Computed values

Q: What does r2SCAN with HSE06 band edges give for the point defect $\mathrm{Sr_{Ca}}$ in tetragonal CaSrO$_2$ (#141) (in the growth that favours it most)?
A: The formation energy at the VBM for charge state 0 is -0.01 eV.

Q: What does r2SCAN+rVV10 with HSE06 band edges give for the point defect $\mathrm{O_{As}}$ in rhombohedral InHgAsSe (#160) (in the growth that favours it most)?
A: The formation energy at the VBM for charge state +1 is 1.07 eV and the formation energy at the VBM for charge state 0 is 1.27 eV.

Q: What does r2SCAN with HSE06 band edges give for interstitial H in AgPbAsS3 (P21/c) (in the growth that favours it most)?
A: The formation energy at the VBM for charge state +1 is 0.17 eV, the formation energy at the VBM for charge state 0 is 1.84 eV and the formation energy at the VBM for charge state -1 is 2.86 eV.

Task: estimate the r2SCAN with HSE06 band edges result for the point defect $\mathrm{F_{O}}$ in sinoite (Si$_2$ON$_2$) (in the growth that favours it most) (remark: further charges may be stable).
Answer: formation energy at the VBM for charge state +1 -1.73 eV, formation energy at the VBM for charge state 0 2.79 eV and formation energy at the VBM for charge state -1 6.08 eV

Q: What does r2SCAN with HSE06 band edges give for the point defect $\mathrm{W_{Mg}}$ in orthorhombic WMg$_3$N$_4$ (#31) (site 4b at 0.25 0.33 0.5, in the growth that favours it most)?
A: The formation energy at the VBM for charge state 0 is 4.91 eV and the formation energy at the VBM for charge state -1 is 9.03 eV.

Task: estimate the r2SCAN with HSE06 band edges result for the point defect $\mathrm{In_{S}}$ in tetragonal In$_2$S$_3$ (#141) (site 16h at 0 0.01 0.08, in the growth that favours it most) (remark: further charges may be stable).
Answer: formation energy at the VBM for charge state +3 -3.60 eV, formation energy at the VBM for charge state +2 -1.89 eV, formation energy at the VBM for charge state +1 -0.09 eV and formation energy at the VBM for charge state 0 1.76 eV

Q: What does r2SCAN+rVV10 with HSE06 band edges give for the point defect $\mathrm{Mo_{S}}$ in molybdenite (MoS$_2$) (#194) (in the growth that favours it most) (remark: The perfect crystal gains by a distortion that a defect or a carrier set off in another calculation, so it is probably unstable at 0 K, and these numbers are for the undistorted form)?
A: The formation energy at the VBM for charge state +1 is 2.66 eV, the formation energy at the VBM for charge state 0 is 3.16 eV and the formation energy at the VBM for charge state -1 is 4.81 eV.

Q: What does r2SCAN with HSE06 band edges give for the point defect $\mathrm{Na_{Ca}}$ in triclinic Ca$_4$P$_6$O$_{19}$ (#2) (site 2i at 0.19 0.01 0.63, in the growth that favours it most) (remark: further charges may be stable)?
A: The formation energy at the VBM for charge state 0 is 1.05 eV and the formation energy at the VBM for charge state -1 is 3.03 eV.

Q: What does r2SCAN with HSE06 band edges give for Zr on Sc's site in ZnSc2S4 (Fd-3m) (in the growth that favours it most)?
A: The formation energy at the VBM for charge state +1 is -1.58 eV and the formation energy at the VBM for charge state 0 is -0.03 eV.

Task: estimate the r2SCAN with HSE06 band edges result for the point defect $\mathrm{Si_{Ga}}$ in CuAu-ordered Ga$_2$AsP (in the growth that favours it most).
Answer: formation energy at the VBM for charge state +1 -0.53 eV, formation energy at the VBM for charge state 0 1.33 eV and formation energy at the VBM for charge state -1 3.40 eV

Task: estimate the r2SCAN+rVV10 with HSE06 band edges result for the point defect $\mathrm{Li_{Mg}}$ in tetragonal CdMgTe$_2$ (#115) (in the growth that favours it most) (remark: further charges may be stable).
Answer: formation energy at the VBM for charge state +1 1.16 eV, formation energy at the VBM for charge state 0 1.00 eV and formation energy at the VBM for charge state -1 1.41 eV

Task: estimate the r2SCAN with HSE06 band edges result for the point defect $\mathrm{V_{B}}$ in hexagonal BaGaBO$_3$F$_2$ (#176) (in the growth that favours it most) (remark: further charges may be stable).
Answer: formation energy at the VBM for charge state -3 16.41 eV

Q: What does r2SCAN with HSE06 band edges give for the point defect $\mathrm{V_{Ti}}$ in trigonal SnTi$_2$O$_6$ (#162) (in the growth that favours it most) (remark: further charges may be stable)?
A: The formation energy at the VBM for charge state +2 is 5.07 eV, the formation energy at the VBM for charge state +1 is 5.12 eV, the formation energy at the VBM for charge state 0 is 6.48 eV, the formation energy at the VBM for charge state -1 is 7.90 eV, the formation energy at the VBM for charge state -2 is 9.28 eV and the formation energy at the VBM for charge state -3 is 11.11 eV.

Task: estimate the r2SCAN with HSE06 band edges result for the point defect $\mathrm{V_{Si}}$ in FeSi-type RuSi (in the growth that favours it most) (remark: further charges may be stable).
Answer: formation energy at the VBM for charge state -1 2.04 eV, formation energy at the VBM for charge state -2 2.56 eV, formation energy at the VBM for charge state -3 3.03 eV and formation energy at the VBM for charge state -4 4.00 eV

Q: What does r2SCAN+rVV10 with HSE06 band edges give for Sn on Cd's site in CdSnAsP (I212121) (in the growth that favours it most) (remark: further charges may be stable)?
A: The formation energy at the VBM for charge state +2 is -0.47 eV, the formation energy at the VBM for charge state +1 is 0.25 eV and the formation energy at the VBM for charge state 0 is 0.99 eV.

Q: What does r2SCAN with HSE06 band edges give for the point defect $\mathrm{V_{O}}$ in orthorhombic Zn$_2$MgO$_3$ (#44) (site 4d at 0 0.17 0.75, in the growth that favours it most) (remark: further charges may be stable)?
A: The formation energy at the VBM for charge state +2 is -2.12 eV, the formation energy at the VBM for charge state +1 is -0.40 eV and the formation energy at the VBM for charge state 0 is 1.31 eV.